Computed values

r2SCAN with independent particles and HSE06's gap, where absorption reaches 1 per μm gives Na3Mg2SbS6 (#12) (gap: HSE06, wavelength: 225, thickness: 500) (remark: by direct transitions alone, 0.24 eV above the indirect gap) an absorption onset (α = 1 μm⁻¹) of 2.35 eV. r2SCAN+U with independent particles and HSE06's gap, where absorption reaches 1 per μm predicts that A-site-ordered perovskite NdCu3Fe4O12 (gap: HSE06, wavelength: 589, thickness: 30) has an absorption onset (α = 1 μm⁻¹) of 2.08 eV.